Computed values

ferroelectric LiNbO3 (space group R3c) | PET-OMat-S (machine-learned potential) | unit cell volume (hexagonal axes) 331.7 Å³ | number of atoms in the cell 30
Ag2 Sr1 Zn2 Zr1 (space group P3̄m1) | LDA | unit cell volume (6 atoms) 122.8 Å³
Bi2 F4 S1 (space group R3̄m) | r2SCAN+rVV10 | unit cell volume (hexagonal axes, Z = 3) 312.1 Å³
Al9 Ga3 N2 (space group P3̄m1) | HSEsol | unit cell volume 216.4 Å³ | number of atoms in the cell 14 | volume per atom 15.46 Å³
Pt1 Si1 Ta1 (space group P2₁/m) | PBEsol | unit cell volume (6 atoms) 91.14 Å³
Li3GaN2 (space group Ia-3) | r2SCAN | unit cell volume 873.4 Å³ | number of atoms in the cell 96 | volume per atom 9.098 Å³
Lu1 O3 Sc1 (space group P3m1) | LAK | unit cell volume 61.40 Å³ | number of formula units Z 1
Co7 Fe3 (space group C2/m) | r2SCAN | unit cell volume 224.6 Å³ | number of atoms in the cell 20 | volume per atom 11.23 Å³
La2CdGe (space group Amm2) | RPBE | unit cell volume (8 atoms) 246.5 Å³
defect chalcopyrite CdAl₂Te₄ | HSEsol | unit cell volume 443.4 Å³ | number of atoms in the cell 14
Cr1 O6 Rh1 Sb1 (space group P4₂nm) | r2SCAN+U | unit cell volume (18 atoms) 191.7 Å³ | volume per atom 10.65 Å³
B2 IrAl (space group Pm-3m) | MACE-MPA-0 (machine-learned potential) | unit cell volume (2 atoms) 27.26 Å³
Hf1 O4 Ti1 (space group P4̄m2) | HSE06 | unit cell volume (6 atoms) 62.40 Å³ | volume per atom 10.40 Å³
O3 Pa1 Tl1 (space group Pm3̄m) | r2SCAN+rVV10 | unit cell volume 83.10 Å³ | number of formula units Z 1 | volume per atom 16.62 Å³
Al3 Au1 Ru2 (space group Cmmm) | r2SCAN | unit cell volume (12 atoms) 166.6 Å³
IrNiCuAl3 (space group Cmcm) | PBEsol | unit cell volume (Z = 4) 313.1 Å³